## MgNiFe4O8 (space group R3m, #160)
r²SCAN+U results
electric field gradient Vzz at Mg: 0.13 ×10²¹ V/m²
EFG asymmetry parameter η at the Mg site: 0.00
magnitude of CQ(Mg): 0.626 MHz
frequency of the uppermost Mg NQR line: 0.188 MHz
electric field gradient Vzz at Ni: 1.08 ×10²¹ V/m²
EFG asymmetry parameter η at the Ni site: 0.00